First-principles data

tetragonal Ni$_5$Rh$_4$ (I4/mmm) / LDA / unit cell volume 208.3 Å³ / number of atoms in the cell 18 / volume per atom 11.57 Å³
monoclinic BaZrAl$_4$Si$_4$ (P2/m) / PBE / volume of the unit cell 210.1 Å³ / number of formula units Z 1 / volume per atom 21.01 Å³
PbB2Se4 (I422) / MACE-MPA-0 (machine-learned potential) / volume of the unit cell 327.6 Å³ / number of atoms in the cell 14
monoclinic ZnSnO$_3$ (C2/m) / r2SCAN / volume of the unit cell 243.9 Å³ / number of atoms in the cell 20